PBEsol run on Bi₃FeO (Pm3̄m, #221), constrained to the Bi₃GaO lattice finished: lowest q = 0 optical phonon frequency ν_opt (minus sign if imaginary) = -87.66 1/cm
PET-OMAD-S (machine-learned potential) run on PdCu₄Sb (F4̄3m, #216) finished: lowest q = 0 optical phonon frequency ν_opt (minus sign if imaginary) = 18.03 1/cm